formula & space group & method & result \\
\hline
ZnIn2SeS3 & P1 & r²SCAN+rVV10 & Zn 3d orbital occupancy per atom 10; Zn 3d-band center vs. VBM (occupied states) -6.15 eV; In 5s orbital occupancy per atom 1.0; In 5s-band center vs. VBM (occupied states) -6.16 eV; In 5p orbital occupancy per atom 1.6; Se 4p orbital occupancy per atom 4.6 \\
rhombohedral YZrPSe & R3m & r2SCAN & Y 4d orbital occupancy per atom 2.2; Zr 4d orbital occupancy per atom 3.0; normalized first moment of the occupied Zr 4d projected density of states about EF -3.33 eV; P 3p orbital occupancy per atom 3.8; normalized first moment of the occupied P 3p projected density of states about EF -3.91 eV; Se 4p orbital occupancy per atom 4.6 \\
tetragonal AgCoAsO4 & I-4 & r²SCAN+U & Ag 4d orbital occupancy per atom 9.9; Ag 4d-band center vs. VBM (occupied states) -1.42 eV; Co 3d orbital occupancy per atom 7.2; Co 3d-band center vs. VBM (occupied states) -2.77 eV; As 4s orbital occupancy per atom 0.5; As 4s-band center vs. VBM (occupied states) -9.54 eV \\
tetragonal Ba5Ag2Sn & I4/mcm & r2SCAN & Ba 5p orbital occupancy per atom 6.0; normalized first moment of the occupied Ba 5p projected density of states about EF -14.54 eV; Ag 4d orbital occupancy per atom 9.9; normalized first moment of the occupied Ag 4d projected density of states about EF -4.93 eV; Sn 5s orbital occupancy per atom 1.8; normalized first moment of the occupied Sn 5s projected density of states about EF -6.59 eV \\
CaScAu4 & P4/mmm & r2SCAN & Sc 3d orbital occupancy per atom 1.9; normalized first moment of the occupied Sc 3d projected density of states about EF -2.64 eV; Au 5d orbital occupancy per atom 9.7; normalized first moment of the occupied Au 5d projected density of states about EF -4.55 eV \\
monoclinic Cs2K3TlBr6 & C2/m & r²SCAN+rVV10 & Tl 6p orbital occupancy per atom 0.8; Br 4p orbital occupancy per atom 5.7; Br 4p-band center vs. VBM (occupied states) -0.97 eV \\
monoclinic Ca2PbGeCl8 & P2/m & r²SCAN+rVV10 & Pb 6s orbital occupancy per atom 2.0; Pb 6s-band center vs. VBM (occupied states) -6.12 eV; Pb 6p orbital occupancy per atom 1.2; Ge 4s orbital occupancy per atom 2.0; Ge 4s-band center vs. VBM (occupied states) -5.47 eV; Ge 4p orbital occupancy per atom 1.4 \\
trigonal KTlTeCl6 & P-31c & r²SCAN+rVV10 & K 3p orbital occupancy per atom 6.0; K 3p-band center vs. VBM (occupied states) -12.34 eV; Tl 6s orbital occupancy per atom 2.0; Tl 6s-band center vs. VBM (occupied states) -3.46 eV; Tl 6p orbital occupancy per atom 0.7; Te 5s orbital occupancy per atom 2.0 \\
tetragonal Pd4Zn3Si & I4/mmm & r2SCAN & Pd 4d orbital occupancy per atom 9.5; normalized first moment of the occupied Pd 4d projected density of states about EF -3.69 eV; Zn 3d orbital occupancy per atom 10; normalized first moment of the occupied Zn 3d projected density of states about EF -7.69 eV; Si 3p orbital occupancy per atom 3.1; normalized first moment of the occupied Si 3p projected density of states about EF -4.49 eV \\
tetragonal CoRhIrPt & P4mm & r2SCAN & Pt 5d orbital occupancy per atom 8.9; normalized first moment of the occupied Pt 5d projected density of states about EF -3.79 eV \\
orthorhombic BaAuZn2Ga & Imm2 & r2SCAN & Ba 5p orbital occupancy per atom 6.0; normalized first moment of the occupied Ba 5p projected density of states about EF -13.59 eV; Au 5d orbital occupancy per atom 9.7; normalized first moment of the occupied Au 5d projected density of states about EF -4.80 eV; Zn 3d orbital occupancy per atom 10; normalized first moment of the occupied Zn 3d projected density of states about EF -7.38 eV \\
hexagonal Mg2Co3Ge & P6_3/mmc & r2SCAN & Co 3d orbital occupancy per atom 7.9; normalized first moment of the occupied Co 3d projected density of states about EF -2.59 eV; Ge 4s orbital occupancy per atom 1.6; normalized first moment of the occupied Ge 4s projected density of states about EF -9.50 eV; Ge 4p orbital occupancy per atom 3.7; normalized first moment of the occupied Ge 4p projected density of states about EF -4.03 eV \\